Simulation summary

## PtTe$_2$Cl$_6$ (P-1, No. 2)
r2SCAN+D4 results
volume of the conventional unit cell: 259.4 Å³
number of atoms in the cell: 9

## blue gold (AuIn$_2$)
rSCAN results
unit cell volume (Z = 4): 284.7 Å³

## Mn$_2$Co$_3$Ni$_3$ (Pmm2, No. 25)
r2SCAN results
remark: doubtful: it relaxed to a cell whose proportions differ from the given one's by over 8%
volume of the conventional unit cell: 91.43 Å³
number of formula units Z: 1
volume per atom: 11.43 Å³

## CuGa$_{15}$Bi$_8$P$_8$ (C2, No. 5)
r2SCAN+rVV10 results
unit cell volume: 1585 Å³
number of formula units Z: 2
volume per atom: 24.76 Å³

## germanium telluride (P6$_3$/mmc, No. 194)
optB88-vdW results
unit cell volume (Z = 2): 112.8 Å³

## Mg2Co3O8 (C2/m)
r2SCAN results
unit cell volume (Z = 2): 250.4 Å³

## δ-TiH2 (Fm-3m)
r2SCAN results
unit cell volume (12 atoms): 85.44 Å³

## Ba$_3$SrMg$_2$S$_6$ (Cm, No. 8)
r2SCAN results
volume of the unit cell: 659.6 Å³
number of formula units Z: 2

## zirconium diselenide (P2$_1$/c, No. 14)
MACE-MPA-0 (machine-learned potential) results
volume of the unit cell: 281.8 Å³
number of atoms in the cell: 12

## Zn$_3$Fe$_2$SiS$_8$ (P2$_1$, No. 4)
r2SCAN results
conventional cell volume: 581.3 Å³
number of formula units Z: 2

## NaAgSnO3 (C2/m)
r2SCAN results
volume of the conventional unit cell (24 atoms): 308.6 Å³
volume per atom: 12.86 Å³

## LaY$_{35}$UMo$_5$O$_{72}$ (P1, No. 1)
r2SCAN results
cell volume: 1556 Å³
number of formula units Z: 1

## ZrTaMo$_2$Si$_4$ (Pmm2, No. 25)
PBE results
volume of the unit cell (Z = 1): 127.6 Å³

## Ru$_3$AlSi$_2$ (P-3m1, No. 164)
PET-OMAD-S (machine-learned potential) results
volume of the unit cell: 74.74 Å³
number of formula units Z: 1

## NaIn$_4$As$_3$ (R-3m, No. 166)
r2SCAN+rVV10 results
unit-cell volume (hexagonal axes): 662.2 Å³
number of formula units Z: 3
volume per atom: 27.59 Å³

## TaMo (Cmmm, No. 65)
r2SCAN results
volume of the unit cell: 201.0 Å³
number of formula units Z: 6
volume per atom: 16.75 Å³

## HFeO$_2$ (Cmcm, No. 63)
LDA results
cell volume V (16 atoms): 117.0 Å³

## ErI2Br (C2/m)
r2SCAN+rVV10 results
cell volume: 633.0 Å³
number of formula units Z: 4

## Hg$_2$ZnCdTe$_4$ (I-42m, No. 121)
revPBE+D3(BJ) results
conventional cell volume (16 atoms): 525.7 Å³

## Sr$_4$MnO$_5$ (Pmmm, No. 47)
r2SCAN results
unit cell volume: 313.6 Å³
number of formula units Z: 2

## Ti$_2$GeC (R-3m, No. 166)
vdW-DF3-opt2 results
cell volume (hexagonal axes): 159.1 Å³
number of formula units Z: 3
volume per atom: 13.26 Å³

## NiTi$_{11}$O$_{24}$ (Immm, No. 71)
HSE06 results
unit cell volume (Z = 2): 731.5 Å³
volume per atom: 10.16 Å³

## MgHgZnS3 (P3m1)
PET-MAD-S 1.6 (machine-learned potential) results
volume of the unit cell: 136.3 Å³
number of formula units Z: 1

## Cd$_2$AsCl (P3m1, No. 156)
PBE results
volume of the unit cell: 124.8 Å³
number of formula units Z: 1

## Na$_7$S$_2$Cl$_3$ (P3m1, No. 156)
r2SCAN+rVV10 results
unit cell volume (Z = 1): 300.0 Å³

## SnHf$_2$SiO$_8$ (Imm2, No. 44)
MACE-MPA-0 (machine-learned potential) results
unit-cell volume: 275.8 Å³
number of formula units Z: 2

## ZrNiAs (Cmcm, No. 63)
rev-vdW-DF2 results
volume of the unit cell: 202.1 Å³
number of atoms in the cell: 12

## KZnAs (P-6m2)
PET-MAD-S 1.6 (machine-learned potential) results
unit cell volume: 79.04 Å³
number of formula units Z: 1
volume per atom: 26.35 Å³

## LaCuSe$_2$ (P2$_1$/c, No. 14)
r2SCAN results
cell volume (Z = 4): 373.9 Å³
volume per atom: 23.37 Å³

## K$_4$NiP$_2$S$_8$ (P-1, No. 2)
r2SCAN results
cell volume V: 390.9 Å³
number of formula units Z: 1

## MgZrNiZn (F-43m)
r2SCAN+rVV10 results
unit-cell volume: 254.1 Å³
number of atoms in the cell: 16
volume per atom: 15.88 Å³

## MgCd$_2$Zn$_3$S$_6$ (P3m1, No. 156)
r2SCAN results
cell volume: 263.1 Å³
number of atoms in the cell: 12